DFT results

Calculations on monoclinic YAgSe2 [C2/m] ((010) in-plane biaxial strain of +0.5%) with PBEsol (remark: without LO-TO splitting) yield a top optical phonon of 200 cm-1.
With r2SCAN, we obtain for Sc5ZrPt6 [Immm] a daylight through a 10 nm film of 55 %, a width of hyperbolic range of 0.00 eV and a mean interband ε2 from 800 to 2500 nm of 11.
With HSE06+D3(BJ), we obtain for hexagonal WHf3S8 [P-6m2] an energy of formation of -1.4 eV/atom.
With r2SCAN+U, we obtain for NaPu(PO4)2 [C2/m] an energy above hull of 94 meV/atom and a density of 4.40 g/cm³.
With r2SCAN, we obtain for monoclinic TaAs2 (tantalum diarsenide) [C2/m] a shear modulus of 105 GPa and a Young's modulus of 254 GPa.
In experiments on Fe3P (I-4), the density is 7.21 g/cm³ (X-ray). With r2SCAN, we obtain for schreibersite (triiron phosphide) a density of 7.25 g/cm³, an energy above competing phases of -25 meV/atom, a cohesive energy of 4.61 eV/atom and a states at Fermi level of 0.49 per eV per atom.
Calculations on melilite-type Ba2ZnGe2OS6 with r2SCAN yield a mean on site force constant (Ba) of 76 N/m, a mean on site force constant (Zn) of 102 N/m, a mean on site force constant (Ge) of 309 N/m, a mean on site force constant (O) of 196 N/m and a mean on site force constant (S) of 130 N/m.
Calculations on C15 HfW2 [Fd-3m] with r2SCAN yield a net moment of 0.0 μB/atom.
With HSE12s, we obtain for trigonal Sc6C [P-31m] a density of states within about 0.2 eV of the Fermi level of 1.184 states/eV per atom.
With r2SCAN+rVV10, we obtain for C8H4O4Zn [P21/c] a field gradient Vzz (Zn) of -4.21 ×10²¹ V/m², a field gradient's asymmetry (Zn) of 0.59, a quadrupole coupling size (Zn) of 12.4 MHz and a highest NQR line (Zn) of 3.51 MHz.
Calculations on Li2HgGeS2Te2 [Fmm2] with PBEsol (remark: without LO-TO splitting) yield a top optical phonon of 423 cm-1.
With r2SCAN, we obtain for monoclinic Y3GeS2 [C2/c] a volume of 23 Å³/atom.
Calculations on rhombohedral Y3Fe2CoNi6 [R-3m] with r2SCAN yield a volume of 15 Å³/atom.
Calculations on orthorhombic Ca(N3)2 (calcium azide) [Fddd] (300 K) with r2SCAN yield a cubic forces at classical thermal displacements percent of harmonic of 17.
Calculations on orthorhombic Fe3OF5 [Pmn21] with r2SCAN+U yield an electron density of states mass of 16 m_e, an effective density of conduction states at 300 K of 1.5e+21 per cm³, a distance to the next conduction band of its spin of 0.02 eV, a hole mass of 10 m_e, a hole density of states mass of 13 m_e and an effective density of valence states at 300 K of 1.1e+21 per cm³.
With r2SCAN, we obtain for tetragonal YTa2Ga4 [I4/mmm] a colour CIELAB (L*) of 74, a colour CIELAB (a*) of 1, a colour CIELAB (b*) of 0.00 and a colour CIELAB (C*) of 1.
With r2SCAN+rVV10, we obtain for tetragonal Rb3Ca2Cl7 [I4/mmm] an electron density of states mass of 0.46 m_e, an effective density of conduction states at 300 K of 7.7e+18 per cm³, a distance to the next conduction band of 0.35 eV, a hole mass of 4.6 m_e, a hole density of states mass of 5.9 m_e and an effective density of valence states at 300 K of 3.6e+20 per cm³.
With r2SCAN+rVV10, we obtain for melt-quenched amorphous Zr0.58Al0.42O1.79 (remark: a learned potential made the glass) a harmonic heat capacity (100 K) of 0.186 J/(g K), a harmonic heat capacity (150 K) of 0.306 J/(g K), a harmonic heat capacity (200 K) of 0.404 J/(g K), a harmonic heat capacity (250 K) of 0.479 J/(g K), a harmonic heat capacity (300 K) of 0.536 J/(g K) and a harmonic heat capacity (400 K) of 0.610 J/(g K).
With PET-OMat-S (machine-learned potential), we obtain for monoclinic Sr2Zn2In2Cd3Ga [C2] a lowest optical phonon at the zone centre (negative if imaginary) of 38.89 cm⁻¹.
With r2SCAN, we obtain for RbSc(SeO4)2 [P-3] a mean electron mass of 2.30 m_e.
Calculations on orthorhombic CBrN [Pmmn] (fixed CIN cell) with DD-r2SCANH yield a calculated smallest direct gap of 9.211 eV.
With r2SCAN, we obtain for L21 Co2TaGa a log moment slope with log volume of 1.09 and a hydrostatic bulk modulus of 218 GPa.
Calculations on ScTaO4(010) [P2/c] with a ThNi2(0001) [P6/mmm] overlayer with r2SCAN+rVV10 yield a shortest distance across of 1.90 Å.
Calculations on orthorhombic CaZn2WN4 [Pmn21] with r2SCAN yield a mean on site force constant (Ca) of 131 N/m, a mean on site force constant (Zn) of 132 N/m, a mean on site force constant (W) of 790 N/m and a mean on site force constant (N) of 269 N/m.